Computed values

Formula & Space group & System & Theory & Result \\
\hline
Ba$_2$SnTe$_3$ & No. 15 & - & r²SCAN+SOC & intrinsic thermopower along the most conductive direction at 900 K -1022 μV/K; thermopower S at 900 K (undoped, direction of second-highest electrical conductivity) -752 μV/K; undoped Seebeck coefficient along the third-best conducting direction at 900 K -369 μV/K \\
TaNb$_7$ & No. 123 & cell parameters taken from TaW$_7$ & r2SCAN & mean nearest-neighbor separation 2.754 angstrom; Nb-site bond length averaged over the 8 nearest neighbours 2.755 angstrom \\